Simulation summary

When Ac2ZnCoO6 (Fm-3m, no. 225) is calculated with r²SCAN+U, the V/N is 12.1 Å3/atom.
We ran DFT-r2SCAN on CeRuB4 (P4/mmm) and found that its V/N is 11.1 Å3/atom.
When MgNb3Ir2NiIn2 (Amm2, no. 38) is calculated with r²SCAN+rVV10, the V/N is 16.5 Å3/atom.
We ran DFT-r2SCAN on In3Al (R-3m, no. 166) and found that its V/N is 24.0 Å3/atom.
We ran DFT (LDA) on AgCuIn2Se4 (I-4, no. 82) (at 4 GPa) and found that its V/N is 23.8 Å3/atom.
We ran DFT-r2SCAN on Y2Pt7Al12 (P-6, no. 174) and found that its V/N is 16.7 Å3/atom.
We ran r²SCAN+U on KV(CO3)(PO4) (P21) and found that its V/N is 13.1 Å3/atom.
When Ca4Pd3Pt (P4/mmm, no. 123) is calculated with DFT-r2SCAN, the V/N is 21.3 Å3/atom.
When Hf4AgIn3 (I4/mmm) is calculated with DFT-r2SCAN, the V/N is 20.8 Å3/atom.
When Sr3AlSbO7 (I4mm) is calculated with DFT-r2SCAN, the V/N is 13.1 Å3/atom.
We ran BEEF-vdW on Ba2Ni2Al (Immm) and found that its V/N is 26.8 Å3/atom.
When LiGdBr4 (I41/a, no. 88) is calculated with r²SCAN+rVV10, the V/N is 27.0 Å3/atom.
We ran DFT-r2SCAN on SrLaMgIn (P4mm) and found that its V/N is 33.2 Å3/atom.
When Zr2Rh2Sn (P4/mbm, no. 127) is calculated with DFT-r2SCAN, the V/N is 18.6 Å3/atom.
When Tl2CeGeSe4 (P2/m) is calculated with r²SCAN+rVV10, the V/N is 28.1 Å3/atom.
We ran PET-OMat-S (machine-learned potential) on Nb6Cr2Sn (Imm2, no. 44) and found that its V/N is 17.3 Å3/atom.